Calculated properties

SrGa2Si2 [P-3m1, #164] / r2SCAN+rVV10 / unit cell volume: 110.8 Å³ / number of atoms in the cell: 5 / volume per atom: 22.16 Å³
K2NaTlI4 [P2/m] / rVV10 / unit cell volume (Z = 1): 328.5 Å³
Zr3N4 [R-3m, #166] / hybrid DFT (HSE06) / unit cell volume (hexagonal axes): 255.5 Å³ / number of formula units Z: 3
Ti2Ta4Ni2Si [I4/mcm] / DFT (r2SCAN) / unit cell volume (36 atoms): 554.8 Å³
Pt3Cd [Cmmm] / DFT (r2SCAN) / unit cell volume (8 atoms): 128.0 Å³
LaSiNbO6 [P-31c] / DFT-PBEsol / unit cell volume (Z = 2): 224.4 Å³
CsLuTe2 [P63/mmc] / DFT-PBEsol / unit cell volume (8 atoms): 291.7 Å³ / volume per atom: 36.46 Å³
HfV3C4 [Pm-3m] / DFT (r2SCAN) / unit cell volume (Z = 1): 78.91 Å³